DFT results

When La₂CuAl (#11) is calculated with r²SCAN, the PDOS(E_F) of lanthanum 5d orbitals per eV per atom of La is 0.64, the PDOS(E_F) of lanthanum 4f orbitals per eV per atom of La is 0.065, the PDOS(E_F) of copper 3d orbitals per eV per atom of Cu is 0.060 and the PDOS(E_F) of aluminum 3p orbitals per eV per atom of Al is 0.33.

We ran PBEsol+DMFT at 600 K with a fixed double counting, paramagnetic on NiPd₃Cu₂ (#123) (double counting: fixed, bands: pbesol, kelvin: 600) and found that its gap in the paramagnetic DMFT spectral function is 0.0 eV, its largest PM-state long-lived site magnetic moment along one axis calculated with DMFT is 0.85 μ_B and its maximum DMFT instantaneous local moment √⟨m_z²⟩ is 1.08 μ_B.